DFT results

Mg3O6Te(11-20) [R-3] by r2SCAN meta-GGA → surface ionization energy 5.78 eV
ordered Sn0.5Ge0.5Se [Pmc2_1], 2D slab, 3-layer by rev-vdW-DF2 (remark: doubtful) → surface ionization energy 4.95 eV